DFT results

Formula, Symmetry, Functional, Remark, Net magnetic moment [μB per formula unit]
CuC₂N₂Se₂, P1̄, r2SCAN+D4, another spin order may be lower, 1.00
Nb3WSe8, Cm, r2SCAN+rVV10, the magnetic order is undecided, 1.00
TiVFe₂Ru₄, P4/mmm, r2SCAN, -, 9.11
GdIn₄, P2₁/m, PBEsol+SOC, another spin order may be lower, 7.05
SrPdSb, P6₃/mmc, r2SCAN+rVV10, -, 0.00
DyInS₂, R3̄m, r2SCAN+rVV10, 4f moments left out, 0.00
GdIrH₃, Cmcm, r2SCAN, -, 7.03
MgIBr, P3̄m1, r2SCAN+rVV10, -, 0.00
Li₄NF, R3̄m, HSE06, -, 0.00
CuSc2O4, P21/c, r2SCAN, the magnetic order is undecided, 1.00
Ba2RuTaO6, Fm-3m, PBE, -, 1.03
Co2Ga2Rh3Te8, P-3m1, r2SCAN+rVV10, -, 0.00